Calculated properties

With r²SCAN+U, we obtain for CeClF (P4$_{2}$/mmc) a unit cell volume (Z = 2) of 164.8 Å³. With optB88-vdW, we obtain for antifluorite Na$_{2}$Se (Fm$\bar{3}$m) a cell volume V (12 atoms) of 314.2 Å³ and a volume per atom of 26.18 Å³.